Calculated properties

Crystal & Space group & Functional & T$_c$ (μ* = 0.10) [K] & T$_c$ (μ* = 0.16) [K] \\
\hline
YB & Cmcm & r²SCAN & 1.6 & 0.32 \\
BaTaS3 & P63/mmc & PBEsol+SOC & 1.6 & 0.45 \\
MoRhP & Pnma & r²SCAN & 0.11 & 0.00 \\
YTaB$_4$ & P6/mmm & r²SCAN & 0.00 & 0.00 \\